First-principles data

We ran r²SCAN on ZrTiCo4 (F-43m) and found that its mean Co spin magnetic moment including the spin polarization it induces is 1.02 μ_B.
When MnTl2TeO6 (P-31c) is calculated with r2SCAN+U+rVV10, the Curie–Weiss temperature is -19 K.
When tetragonal MnGa(001) on a cubic NaCl(100) substrate is calculated with r2SCAN+rVV10 (remark: this method failed a lab check: work of separation), the ideal work of separation is 0.326 J/m².
We ran r2SCAN with spin–orbit coupling on p-type carriers in NaSbF6 (Fm-3m) (remark: The holes are so heavy that they may hop rather than move in bands, which the calculation assumes) and found that its absolute Seebeck coefficient S(T = 300 K) at doping level N = 1e+18 cm⁻³ is 842 uV/K, its absolute Seebeck coefficient S(T = 300 K) at doping level N = 1e+19 cm⁻³ is 644 uV/K, its absolute Seebeck coefficient S(T = 300 K) at doping level N = 1e+20 cm⁻³ is 445 uV/K and its absolute Seebeck coefficient S(T = 300 K) at doping level N = 1e+21 cm⁻³ is 246 uV/K.
When TaRuO4 (I41md) is calculated with SevenNet-l3i5 (machine-learned potential), the V/N is 11.6 Å³/atom.
When Ir8Sc7Rb15O30 (C2/m) is calculated with HSE, the calculated band-gap energy is 3.34 eV.
When α-Zn2SiO4 is calculated with r²SCAN, the atomisation energy per atom is 4.97 eV/atom.
We ran r2SCAN+rVV10 on C7H5BF2O3 (P21/c) and found that its V/N is 9.8 Å³/atom.
When Al2Fe9Y (P4/mbm) is calculated with r²SCAN, the D(EF) is 0.68 per eV per atom.
When the (100) surface of MnCs2Br4 (Pnma) (Cs-terminated, with 2 Br, Br, Mn and Cs beneath, from the bulk band edges) is calculated with r2SCAN+U+rVV10, the conduction band minimum below the vacuum level is 1.95 eV.
We ran RPA+ on HSE06's orbitals on migration of the Zn interstitial in GaP (zinc-blende, q=+2) and found that its migration energy for three-dimensional diffusion is 0.63 eV.
When ZnAg2GeTe4 (I-4) is calculated with HSE, the calculated band-gap energy is 0.86 eV.
We ran GGA-PBEsol on Ni6VTa (P21/m) (2/2 superlattice) and found that its density of states N(E) averaged over approximately EF ± 0.4 eV is 0.754 states/eV per atom.
We ran GGA-PBEsol on Cu4Pt5Ir (P4/mmm) and found that its lowest optical phonon frequency at Γ (imaginary shown as negative) is 40.37 cm⁻¹.
We ran r2SCAN with HSE06 band edges on Mg on Al's site in GaAl2N3 (Cc) (site 4a at 0 0.25 0.5, in the growth that favours it most) (remark: further charges may be stable) and found that its formation energy (charge 0, Fermi level at VBM) is 2.20 eV and its formation energy (charge -1, Fermi level at VBM) is 3.26 eV.
When Al5As2PSe3 (Pmm2) (at 600 K) is calculated with r²SCAN, the phonon frequency below which 50% of the heat is carried for a grain size of 100 nm is 78 cm⁻¹ and the phonon frequency below which 90% of the heat is carried for a grain size of 100 nm is 151 cm⁻¹.
When recoil-free γ-ray resonance absorption by iridium-193 in Cu2IrSc3 (P-3m1) is calculated with r²SCAN, the Ir Mössbauer isomer shift with respect to iridium metal is 2.21 mm/s.
When AgAuSn2 (P4/mmm) is calculated with HSEsol (remark: without LO-TO splitting), the top zone-centre optical mode is 104 cm⁻¹.
We ran r²SCAN on GaMoVC (P63mc) and found that its unscreened free-carrier plasma energy ħω_p is 3.93 eV, its minimum principal-axis bare plasma energy ħω_p,min is 1.71 eV, its lowest plasmon energy is 20.12 eV, its percentage of solar radiation absorbed by an opaque slab is 47 %, its light transmittance τv of a 10 nm layer is 23 % and its hyperbolic bandwidth is 0.00 eV.
When Pb2O5S (C2/m) is calculated with r²SCAN, the per-atom electron population of the occupied Pb(6s) states is 1.8, the mean energy of the filled lead 6s states measured from the valence band edge is -5.15 eV, the per-atom electron population of the occupied Pb(6p) states is 0.9, the mean energy of the filled lead 6p states measured from the valence band edge is -2.95 eV, the per-atom electron population of the occupied S(3p) states is 1.2 and the mean energy of the filled sulfur 3p states measured from the valence band edge is -6.55 eV.
When Ta2Pd (I4/mcm) (on the lattice of Ta2Ni) is calculated with r2SCAN+rVV10, the density of states N(E) averaged over approximately EF ± 0.2 eV is 0.848 states/eV per atom.
When ScEr3Tl4S8 (R-3m) is calculated with r2SCAN+rVV10 (remark: 4f levels left out), the calculated electronic band gap Eg with SOC included is 1.23 eV.
We ran r²SCAN on GaMg2 (P-62c) and found that its unscreened plasma frequency is 4.2 eV, its r.m.s. band velocity at the Fermi level is 0.67 ×10⁶ m/s, its total DOS at the Fermi level (both spins) is 0.29 per eV per atom, its electron-phonon interaction constant λel-ph is 0.46, its electron-phonon coupling parameter for transport is 0.52 and its phonon energy ħω where cumulative λtr(ω) reaches λtr/2 is 11 meV.
We ran HSE on amorphous (MgO)0.526(SiO2)0.331(Al2O3)0.08(Ta2O5)0.063 (remark: a learned potential made the glass) and found that its calculated band gap (tail states included) is 5.382 eV.